Simulation summary

Within r2SCAN, Ni1 S1 Si1 (Pca21) is found to have a unit cell volume of 167.4 Å³ and a number of formula units Z of 4.
Within PET-OMAD-S (machine-learned potential), dolomite CaMgC2O6 is found to have a unit cell volume (hexagonal axes) of 318.8 Å³ and a number of formula units Z of 3.
Au2 Ge2 La1 Zr1 (P-3m1) was studied in PBEsol, where its unit cell volume equals 123.4 Å³ and its number of formula units Z equals 1.
Within PBE, NbVO5 (Cm) is found to have a unit cell volume (Z = 2) of 192.1 Å³.
Within SevenNet-l3i5+D3(BJ) (machine-learned potential), ordered In0.5Ga0.5Te0.5S2.5 (P1) is found to have a unit cell volume of 206.3 Å³ and a number of atoms in the cell of 8.
C18H18N2 (P-1) was studied in r²SCAN+rVV10, where its unit cell volume equals 342.8 Å³ and its number of atoms in the cell equals 38.
Within r²SCAN+U, Pb3Fe2F12 (P-1) is found to have a unit cell volume (34 atoms) of 479.4 Å³ and a volume per atom of 14.10 Å³.
Within r2SCAN, K2 O8 Pb1 Se2 (R-3m) is found to have a unit cell volume (hexagonal axes) of 594.8 Å³ and a number of atoms in the cell of 39.
SrAgCuSi2 (F222) was studied in BEEF-vdW, where its unit cell volume (Z = 4) equals 387.4 Å³.
Within MACE-MPA-0+D3(BJ) (machine-learned potential), Bi1 O2 S1 Sc1 (I4mm) is found to have a unit cell volume (10 atoms) of 153.0 Å³.
Within rVV10, Ir3 Mg1 (Cmmm) is found to have a unit cell volume of 121.8 Å³ and a number of formula units Z of 2.
ordered Mg0.25Cd0.75Se0.25Te0.75 (P3m1) was studied in r2SCAN, where its unit cell volume equals 266.0 Å³, its number of atoms in the cell equals 8 and its volume per atom equals 33.25 Å³.
Within PET-OMat-S (machine-learned potential), Cl2 Ti1 (Fm-3m) is found to have a unit cell volume (12 atoms) of 245.4 Å³.
Within r2SCAN, Ba1 Ga3 Sn1 (I4mm) is found to have a unit cell volume (Z = 2) of 249.4 Å³.
Within MACE-MPA-0 (machine-learned potential), Bi1 Cu2 Ga1 O4 (P-3m1) is found to have a unit cell volume of 113.8 Å³, a number of formula units Z of 1 and a volume per atom of 14.22 Å³.
Ca3MgOF6 (Pmn21) was studied in PBEsol, where its unit cell volume equals 293.1 Å³ and its number of formula units Z equals 2.
ZnBrCl (I212121) was studied in r2SCAN, where its unit cell volume (Z = 4) equals 340.0 Å³.
Ge3C (P-6m2) was studied in GFN1-xTB (tight binding), where its unit cell volume (Z = 2) equals 151.0 Å³ and its volume per atom equals 18.87 Å³.
Within r2SCAN, La2 Ni5 Zn5 (Pmmm) is found to have a unit cell volume (12 atoms) of 188.8 Å³ and a volume per atom of 15.73 Å³.
Ge1 Pr1 Sc1 (I4/mmm) was studied in r2SCAN, where its unit cell volume equals 303.4 Å³ and its number of atoms in the cell equals 12.
Within r2SCAN, I1 K2 Nd1 O6 (Fm-3m) is found to have a unit cell volume (Z = 4) of 595.6 Å³ and a volume per atom of 14.89 Å³.
Fe1 O3 Rb1 (P63/mmc) was studied in r²SCAN+U, where its unit cell volume (10 atoms) equals 152.3 Å³.
Within WC, Bi1 Cs1 H6 Mg1 (P3m1) is found to have a unit cell volume (9 atoms) of 163.0 Å³.
Within SevenNet-0 (machine-learned potential), Ag1 C1 Ni3 (Pm-3m) is found to have a unit cell volume (Z = 1) of 56.49 Å³.